DFT results

MEAM (force field) predicts that Mn3Co4 (R-3m) has a volume of the unit cell (hexagonal axes, Z = 3) of 240.3 Å³ and a volume per atom of 11.44 Å³.
MACE-MPA-0 (machine-learned potential) predicts that Mo4W3Al (Pmmm) has a volume of the unit cell (Z = 1) of 125.8 Å³.